DFT results

trigonal Sb2Te(0001)/cubic Cu(100) junction, coincidence cell 4 by r²SCAN+rVV10 => work of separation (WoS) 1.38 J/m², d_min (film–substrate) 2.48 Å, work function difference (Sb2Te minus Cu) -0.491 eV